Calculated properties

r²SCAN run on BaBi2F11 (space group Ibam, #72) finished: ω_p = 1.25 eV, v_F,rms = 2.10 ×10⁵ m/s, figure of merit ρ_0λ = 71.7 ×10⁻¹⁶ Ω m², minimum plasma frequency = 0.46 eV, highest plasma frequency ω_p in any direction = 1.60 eV, resistivity–mean free path product along the best axis = 46.5 ×10⁻¹⁶ Ω m²
HLE17 run on Tl5InS4 (space group C2/m, #12), freestanding sheet, 1 layer finished: computed lowest direct band-gap energy E_dir = 1.947 eV
r2SCAN+rVV10 run on FrPmSe2 (space group R-3m, #166) finished: m_h* (ab plane) = 0.60 m_e, c-axis hole mass m_h,c = 4.0 m_e
r2SCAN+U run on Rb3U2PuO9 (space group P3m1, #156) finished: mean Bader charge on rubidium atoms = 0.84 e, mean Bader charge on uranium atoms = 2.92 e, mean Bader charge on plutonium atoms = 2.49 e, mean Bader charge on oxygen atoms = -1.20 e
r²SCAN run on ScTaFe4 (space group F-43m) finished: free-carrier plasma energy without interband screening = 3.84 eV, ħω of the lowest plasmon = 9.52 eV, Q_LSP (−ε′/ε″) at 633 nm = 0.03, opaque-surface solar absorptance α_sol = 41 %, visible light transmission (VLT) through a 10 nm film = 16 %, mean interband ε″ (800–2500 nm) = 34
HSE run on monoclinic ZrO2, zirconium-site niobium next to oxygen-site nitrogen finished: metastable (+/0) level relative to the valence band maximum = 1.23 eV, metastable (+/0) level's depth below the conduction band minimum = 3.98 eV
r²SCAN run on In6TeO12 (space group R-3, #148) finished: C15 = 13.4 GPa
HSE run on NiMnIn2O6 (space group P21/c, #14) finished: computed lowest direct bandgap = 2.90 eV
ensemble Monte Carlo (on r2SCAN's valleys corrected by HSE06) run on SnSbO2Cl (space group I4mm, #107) finished: percentage fall in electron velocity from its maximum on doubling the field = 27 %, maximum of the electron velocity–field curve = 1.55 10⁷ cm/s, electric field to reach 90% of the maximum electron drift velocity = 220 kV/cm, Monte Carlo electron mobility along the field = 120 cm² V⁻¹ s⁻¹, electric field at peak electron drift velocity = 310 kV/cm, electron ⟨E⟩ at 100 kV/cm = 0.055 eV
r2SCAN+U shifted to the HSE06 gap run on Cs2NiPuO6 (space group C2/m, #12) finished: static index of refraction (electronic only) = 2.08, ε_inf = 4.32, RI at 589 nm = 2.42, optical birefringence (λ → ∞) = 0.459, birefringence (λ = 589 nm) = 1.001, direct optical absorption onset E_onset at 1 μm⁻¹ = 2.21 eV
r2SCAN+rVV10 run on K2Th2S5 (space group Cmce, #64) finished: K 3p orbital occupancy per atom = 6.0, occupied K 3p band center relative to the valence band maximum = -13.04 eV, Th 6d orbital occupancy per atom = 2.2, Th 5f orbital occupancy per atom = 0.7, occupied Th 5f band center relative to the valence band maximum = -1.54 eV, S 3p orbital occupancy per atom = 4.7
HSE run on Ag3RhF8 (space group C222, #21) finished: computed lowest direct bandgap = 0.41 eV
r²SCAN run on ThVB4 (space group Cmmm) finished: ω_p = 1.11 eV, v_F,rms = 2.46 ×10⁵ m/s, figure of merit ρ_0λ = 107 ×10⁻¹⁶ Ω m², minimum plasma frequency = 0.94 eV, highest plasma frequency ω_p in any direction = 1.39 eV, resistivity–mean free path product along the best axis = 73.5 ×10⁻¹⁶ Ω m²
HSE run on MnCr2Se4 (space group P-1, #2) finished: computed width of the largest electronic gap close to E_F = 1.197 eV, computed ε(lowest unoccupied) − ε(highest occupied) = 1.197 eV, max. atomic spin moment m_s = 4.388 Bohr magnetons
r2SCAN+rVV10 run on W3Te4S2 (space group P3m1) finished: ΔH_f = -0.27 eV/atom
r2SCAN shifted to the HSE06 gap run on K2Zn3S4 (space group Ibam, #72) finished: static index of refraction (electronic only) = 2.10, ε_inf = 4.41, RI at 589 nm = 2.18, optical birefringence (λ → ∞) = 0.048, birefringence (λ = 589 nm) = 0.055, Abbe number (ν_d) = 20
r²SCAN run on Zr3Co8Cu (space group R3m, #160) finished: C11 = 220 GPa, C12 = 142 GPa, C13 = 123 GPa, C33 = 255 GPa, C44 = 29.4 GPa, C14 = -4.2 GPa
r²SCAN run on La2Mg3In4 (space group Cmce, #64) finished: ε_2 at 3 eV excluding the intraband (Drude) term = 12, ε_2 at 5 eV excluding the intraband (Drude) term = 5.3
r²SCAN run on Zr2FeRu (space group P4/mmm, #123) finished: bulk elastic modulus = 161 GPa
r2SCAN+rVV10 run on C15H16O4 (space group P21, #4) finished: nearest-neighbour C–H distance = 1.08 Å, nearest-neighbour C–O distance = 1.21 Å, shortest C–C bond length = 1.39 Å
HSE run on Ti6PtTe2(10-10) slab (space group P-62m, #189), 12.5 Å film finished: vacuum work function = 3.83 eV
r2SCAN+rVV10 run on orthorhombic SiP finished: m_e* along b = 0.41 m_e, electron effective mass along a = 0.44 m_e, electron effective mass along c = 0.96 m_e
r2SCAN+U run on MgCoP4O12(1 0 0) slab (space group C2/c, #15), top layer O (out of PO), then a half layer of Co, O, P (out of PO) and O finished: surface energy σ = 0.84 J m-2
DD-RSH-CAM run on 6H-ZnS, sulfur antisite on the zinc site, site 2a at 0 0 0 finished: FWHM at 300 K of the luminescence from hole capture by a centre of charge -1 = 0.61 eV